Calculated properties

Q: What does DFT-r2SCAN give for V3TiC2P2 [P3m1]?
A: The unit cell volume is 90.94 Å³ and the number of formula units Z is 1.

Task: estimate the DFT-PBEsol result for Zn2SnSiP4 [I-4].
Answer: unit cell volume 326.9 Å³ and number of formula units Z 2

Q: What does DFT-r2SCAN give for IrLaCa3 [Pm-3m]?
A: The unit-cell volume (Z = 1) is 171.2 Å³.

Q: What does DFT-r2SCAN give for InPt5 [P2/m]?
A: The unit cell volume is 95.36 Å³ and the number of formula units Z is 1.

Task: estimate the DFT-r2SCAN result for Hf2ZnGeSb2 [P-4m2].
Answer: unit cell volume 126.0 Å³, number of atoms in the cell 6 and volume per atom 21.00 Å³

Task: estimate the PBE+U result for MnPd3O4 [Pm-3n].
Answer: unit cell volume (Z = 2) 191.8 Å³

Q: What does r2SCAN+rVV10 give for Be4Te3Se [P-43m]?
A: The cell volume V (8 atoms) is 168.2 Å³.

Q: What does PET-MAD-S 1.6 (machine-learned potential) give for VZn3Ga3 [R-3m]?
A: The volume of the conventional unit cell (hexagonal axes, Z = 3) is 327.3 Å³ and the volume per atom is 15.58 Å³.

Q: What does r2SCAN+rVV10 give for C2H12N6O8S2Zn [I-42d]?
A: The cell volume V (124 atoms) is 1249 Å³ and the volume per atom is 10.07 Å³.

Task: estimate the DFT-r2SCAN result for Ga2CuTe4 [I-42m].
Answer: volume of the conventional unit cell 412.2 Å³ and number of formula units Z 2

Task: estimate the DFT-r2SCAN result for Pb3Zr5 [P63/mcm].
Answer: conventional cell volume 377.8 Å³ and number of atoms in the cell 16

Q: What does DFT-PBEsol give for Zr3HfO8 [P-4m2]?
A: The unit cell volume is 132.2 Å³ and the number of formula units Z is 1.

Task: estimate the SCAN+rVV10 result for ZrMg3 [P4/mmm].
Answer: volume of the unit cell (4 atoms) 88.11 Å³

Q: What does r2SCAN+rVV10 give for CsBCl4 [Pnma]?
A: The unit cell volume is 666.5 Å³, the number of formula units Z is 4 and the volume per atom is 27.77 Å³.

Q: What does DFT (LDA) give for anatase-type zirconium oxide?
A: The unit-cell volume is 166.7 Å³ and the number of atoms in the cell is 12.

Q: What does DFT (LDA) give for LaMg [P4/nmm]?
A: The volume of the unit cell is 111.4 Å³, the number of formula units Z is 2 and the volume per atom is 27.84 Å³.

Task: estimate the Stillinger-Weber (force field) result for 36R-ZnS [R3m].
Answer: conventional cell volume (hexagonal axes) 1422 Å³ and number of atoms in the cell 72

Q: What does DFT-r2SCAN give for BeMgGe2P4 [C2]?
A: The unit-cell volume is 315.1 Å³ and the number of atoms in the cell is 16.

Task: estimate the DFT-r2SCAN result for BiBe2Ni4Co [P4/nmm].
Answer: volume of the unit cell 202.2 Å³ and number of atoms in the cell 16

Task: estimate the DFT-HSE06 result for magnesium indium selenide [P-42m].
Answer: volume of the conventional unit cell (7 atoms) 202.0 Å³

Task: estimate the DFT-r2SCAN result for ytterbium hexaboride [Pm-3m].
Answer: unit cell volume 69.41 Å³, number of formula units Z 1 and volume per atom 9.916 Å³

Task: estimate the HSE06+D3 result for C8H20AuF6N4P [C2/m].
Answer: cell volume (80 atoms) 742.9 Å³

Q: What does r2SCAN+rVV10 give for Ge2TeSe [R-3m]?
A: The volume of the conventional unit cell (hexagonal axes) is 288.1 Å³ and the number of formula units Z is 3.

Task: estimate the WC result for BiHg2K2Sb [P-6m2].
Answer: conventional cell volume (Z = 1) 211.5 Å³